First-principles data

## LuVO₄ (lutetium orthovanadate) (P4/nbm)
r2SCAN results
elastic constant (C11): 233 GPa
elastic constant (C12): 108 GPa
elastic constant (C13): 123 GPa
elastic constant (C33): 324 GPa
elastic constant (C44): 48.0 GPa
elastic constant (C66): 58.6 GPa

## Ag₂Cl₆IrK (R3̄)
r2SCAN+rVV10 results
energy above hull: 35 meV/atom
cohesive energy: 3.28 eV/atom
density: 4.22 g/cm³
formation energy with spin-orbit coupling: -1.015 eV/atom

## amorphous Si–As–Se (45 at.% Si, 6 at.% As and 49 at.% Se)
r2SCAN+rVV10 results
remark: a learned potential made the glass; this method failed its lab check; its conductivities tend to be low
Allen-Feldman thermal conductivity at 300 K: 0.204 W/(m K)
thermal diffusivity at 300 K: 0.157 mm²/s

## Br₂CaZn (R3̄m)
LDA results
remark: doubtful: it includes the strain energy of another functional's geometry
energy of formation: -1.36 eV/atom

## N₈NbTi₇ (Fm3̄m)
r2SCAN results
unscreened plasma energy of free electrons: 7.06 eV
lowest plasmon: 2.90 eV
width of clear window above plasmon: 0.00 eV
plasmonic quality −ε1/ε2 at 633 nm: 4.6
sunlight absorbed by an opaque piece: 20 %
daylight through a 10 nm film: 67 %

## NdCoSi3 (I4mm)
r2SCAN results
colour CIELAB (L*): 79
colour CIELAB (a*): 0.00
colour CIELAB (b*): 2
colour CIELAB (C*): 2

## C5H5CuN3O5 (Pnma)
HSE06 results
sizes of the largest moments within atomic spheres (Cu): 0.74 μB

## Zn₂P₂S₆ (zinc phosphorus trisulfide) (C2/m), Br on the S site (Br_S), Wyckoff position 8j (0.25, 0.33, 0.25), chemical potential limit giving the lowest defect formation energy
r2SCAN+rVV10 with HSE06 band edges results
remark: further charges may be stable
formation energy with Fermi level at valence band top (charge +1): 0.00 eV
formation energy with Fermi level at valence band top (charge 0): 1.89 eV
formation energy with Fermi level at valence band top (charge -1): 3.58 eV

## AgGa₃Y₂ (Cm)
r2SCAN results
energy of formation: -0.64 eV/atom

## β-GaSe (P63/mmc), +2% biaxial strain in the (10-10) plane
DD-RSH-CAM results
calculated band gap: 2.33 eV
lab value: unstrained GaSe (hexagonal, P63/mmc): band gap = 2.04 eV

## CuF₆RhTl₂ (Fm3̄m)
HSE06 results
calculated band gap: 1.45 eV

## Cr₃NiTa₂ (R3̄m)
r2SCAN results
density: 11.99 g/cm³
mean distance to the nearest neighbour: 2.518 Å
lattice constant a: 4.713 Å
lattice constant c: 12.46 Å
mean distance from the Ni site to its 6 nearest neighbours: 2.482 Å

## GaHf₃Zn₂ (P3̄m1)
r2SCAN+SOC results
density of states within about 0.2 eV of the Fermi level: 0.602 states/eV per atom

## cubic potassium magnesium fluoride (100) deposited on cubic germanium (100), lattice match 4
r2SCAN+rVV10 with HSE06 band edges results
valence offset (film less substrate): -5.51 eV
conduction offset (film less substrate): 3.62 eV

## Ag₃C₆CdKN₆ (P312), (0001) plane strained biaxially by +1.5%, remaining dimensions unchanged
MACE-MPA-0 (machine-learned potential) results
remark: doubtful: it relaxed to a cell whose proportions differ from the given one's by over 8%
energy relative to the unstrained cell: 1.212 meV/atom
mean in-plane stress, positive in tension: 0.577 GPa

## AgBaGa₃ (I4mm)
AM05 results
density of states within about 0.2 eV of the Fermi level: 0.416 states/eV per atom

## Al₈MoSc₃ (R3m)
r2SCAN results
plasma frequency: 1.91 eV
rms Fermi velocity: 2.30 ×10⁵ m/s
resistivity times mean free path: 32.3 ×10⁻¹⁶ Ω m²
lowest plasma frequency: 1.09 eV
highest plasma frequency: 2.21 eV
resistivity times mean free path along best axis: 24.3 ×10⁻¹⁶ Ω m²

## TiMn4Pt15 (P4/mmm)
r2SCAN results
calculated band gap with spin-orbit coupling: 0.00 eV

## AgGa₆In (Pmm2)
r2SCAN results
colour CIELAB (L*): 93
colour CIELAB (a*): -1
colour CIELAB (b*): 0.00
colour CIELAB (C*): 1

## AgCa₃Mg (P2₁/m)
r2SCAN results
absorption of a small sphere in water (400 to 700 nm): 63 μm²/μm³
absorption of a small sphere in water (700 to 1350 nm): 4.1 μm²/μm³

## CaTi₄(PO₄)₆ (calcium titanium phosphate) (R3̄), (101̄4) facet, outermost layer O, subsurface Ti₂O₃, O and PO
r2SCAN results
filled surface states above valence top: 0.63 eV
empty surface states below conduction bottom: 0.18 eV
tensile surface stress averaged over directions: 0.5 N/m

## Ag₄Br₂Cl₅ (P1̄)
r2SCAN+rVV10 results
electrons per atom (filled shells, Ag 4d): 9.7
band centre from the Fermi level (filled shells, Ag 4d): -2.97 eV
electrons per atom (filled shells, Br 4p): 5.3
band centre from the Fermi level (filled shells, Br 4p): -2.49 eV
electrons per atom (filled shells, Cl 3p): 5.5
band centre from the Fermi level (filled shells, Cl 3p): -2.74 eV

## orthorhombic silicon disulfide, vacant S site (Vac_S)
r2SCAN+rVV10 with HSE06 band edges results
remark: further charges may be stable
unpaired electrons (charge 0): 0.00
unpaired electrons (charge -1): 1

## HLiO₇SrTa₂ (Ama2), conduction electrons
HSE06 + SOC results
Seebeck coefficient at 300 K (doping 1e+18 per cm³): -476 μV/K
Seebeck coefficient at 300 K (doping 1e+19 per cm³): -278 μV/K
Seebeck coefficient at 300 K (doping 1e+20 per cm³): -89 μV/K

## SrGeO3 (P-1), Cl on O's site, site 2i at 0.42 0.1 0.84, in the growth that favours it most
r2SCAN with HSE06 band edges results
formation energy with Fermi level at valence band top (charge +1): -1.45 eV
formation energy with Fermi level at valence band top (charge 0): 2.83 eV
formation energy with Fermi level at valence band top (charge -1): 6.28 eV

## ordered Si₀.₅Ge₀.₁₂₅Sn₀.₃₇₅ (Cm), uniaxial strain ε = -3% along [100]
SevenNet-l3i5 (machine-learned potential) results
lowest optical phonon at the zone centre (negative if imaginary): 72.29 cm⁻¹

## Nb₂O₃Ta (P4/mmm)
r2SCAN results
shear modulus: 165 GPa
Young's modulus: 410 GPa

## CaO₂ (calcium peroxide) (Cmcm)
r2SCAN0 results
volume: 13.9 Å³/atom

## NiPtSi₄Y₂ (Amm2)
r2SCAN results
calculated band gap with spin-orbit coupling: 0.00 eV

## NaO₆RbTa₂ (P4/mmm)
HSE06 results
calculated least direct gap: 3.78 eV
calculated band gap with spin-orbit coupling: 3.47 eV
calculated least direct gap with spin-orbit coupling: 3.78 eV

## GdPdCd (P-62m)
r2SCAN results
mean Bader basin volume (Gd): 18.7 Å³
mean Bader basin volume (Pd): 24.8 Å³
mean Bader basin volume (Cd): 22.5 Å³

## dihafnium silicide contact to silicon (111), with segregated P
r2SCAN with HSE06 band edges results
remark: this method failed its lab check
electron barrier: 0.45 eV
hole barrier: 0.67 eV